Simulation summary

Cu4PtZn4 [I4/mmm] was studied in r²SCAN, where its optical dielectric constant (real part, 633 nm) equals -13 and its imaginary dielectric function ε2(633 nm) equals 7.4.
Al2MgPt2Sc [P-3m1] was studied in r²SCAN, where its optical dielectric constant (real part, 633 nm) equals -5.4 and its imaginary dielectric function ε2(633 nm) equals 14.
Al2CuLaRh [P4/nmm] was studied in r²SCAN, where its optical dielectric constant (real part, 633 nm) equals -6.7 and its imaginary dielectric function ε2(633 nm) equals 20.
Mo14NbSc [Cmmm] was studied in r²SCAN, where its optical dielectric constant (real part, 633 nm) equals -4.6 and its imaginary dielectric function ε2(633 nm) equals 30.
Ag4AlGa3 [C2/m] was studied in r²SCAN, where its optical dielectric constant (real part, 633 nm) equals -24 and its imaginary dielectric function ε2(633 nm) equals 22.
Within r²SCAN, Hf2Rh9Ti [P4/mmm] is found to have an optical dielectric constant (real part, 633 nm) of -3.8 and an imaginary dielectric function ε2(633 nm) of 27.
Within r²SCAN, C2NbSc [P63/mmc] is found to have an optical dielectric constant (real part, 633 nm) of -1.7 and an imaginary dielectric function ε2(633 nm) of 15.
Ni3PtSi4Zr2 [P-4m2] was studied in r²SCAN, where its optical dielectric constant (real part, 633 nm) equals 11 and its imaginary dielectric function ε2(633 nm) equals 20.
Al4Ga2Sr [Cmmm] was studied in r²SCAN, where its optical dielectric constant (real part, 633 nm) equals -7.1 and its imaginary dielectric function ε2(633 nm) equals 32.
Within r²SCAN, MgSr2Zn2 [P4/mbm] is found to have an optical dielectric constant (real part, 633 nm) of -9.1 and an imaginary dielectric function ε2(633 nm) of 6.2.
Al2Au4ScTi [P4/mmm] was studied in r²SCAN, where its optical dielectric constant (real part, 633 nm) equals 1.9 and its imaginary dielectric function ε2(633 nm) equals 17.
Rh2RuZr3 [P4/mmm] was studied in r²SCAN, where its optical dielectric constant (real part, 633 nm) equals -1.4 and its imaginary dielectric function ε2(633 nm) equals 14.
Al7Cu16Er6 [Fm-3m] was studied in r²SCAN, where its optical dielectric constant (real part, 633 nm) equals -9.1 and its imaginary dielectric function ε2(633 nm) equals 15.
Within r²SCAN, Al5LaPd2 [Immm] is found to have an optical dielectric constant (real part, 633 nm) of 2.5 and an imaginary dielectric function ε2(633 nm) of 25.
Within r²SCAN, Ge2InLa [P4/mmm] is found to have an optical dielectric constant (real part, 633 nm) of -17 and an imaginary dielectric function ε2(633 nm) of 17.
NbW5 [Cmmm] was studied in r²SCAN, where its optical dielectric constant (real part, 633 nm) equals -2.5 and its imaginary dielectric function ε2(633 nm) equals 25.
NiScSi2 [Immm] was studied in r²SCAN, where its optical dielectric constant (real part, 633 nm) equals 6.8 and its imaginary dielectric function ε2(633 nm) equals 19.
AlSe8Zr4 [F-43m] was studied in r²SCAN, where its optical dielectric constant (real part, 633 nm) equals 9.2 and its imaginary dielectric function ε2(633 nm) equals 2.0.
CsMg4Mn6O15 [Im-3m] was studied in r2SCAN+U, where its optical dielectric constant (real part, 633 nm) equals 2.9 and its imaginary dielectric function ε2(633 nm) equals 0.91.
Within r²SCAN, AlAu2CaGa [P4/nmm] is found to have an optical dielectric constant (real part, 633 nm) of -19 and an imaginary dielectric function ε2(633 nm) of 16.
Within r²SCAN, CuNi2Y5 [I4/mcm] is found to have an optical dielectric constant (real part, 633 nm) of -4.9 and an imaginary dielectric function ε2(633 nm) of 16.
BaCuGaSr [R3m] was studied in r2SCAN+rVV10, where its optical dielectric constant (real part, 633 nm) equals -8.8 and its imaginary dielectric function ε2(633 nm) equals 9.1.
Within r2SCAN+rVV10, AsLa6S5 [C2/m] is found to have an optical dielectric constant (real part, 633 nm) of -0.78 and an imaginary dielectric function ε2(633 nm) of 1.7.
Ni4P2Y [R-3m] was studied in r²SCAN, where its optical dielectric constant (real part, 633 nm) equals -2.2 and its imaginary dielectric function ε2(633 nm) equals 12.